With r2SCAN, we obtain for RbScO2 (space group P63/mmc) a Pugh ratio (K/G) of 1.69, a speed of sound (longitudinal) of 6.42 km/s, a shear wave velocity of 3.70 km/s, an average acoustic velocity of 4.10 km/s, a Debye temperature θ_D of 500 K and a glass limit of κ_lat of 1.3 W/mK.
With r2SCAN, we obtain for Na3Sc3PuS8 (space group R-3m) an average QTAIM atomic volume of Na of 9.3 Å³, an average QTAIM atomic volume of Sc of 10.2 Å³, an average QTAIM atomic volume of Pu of 18.2 Å³ and an average QTAIM atomic volume of S of 31.6 Å³.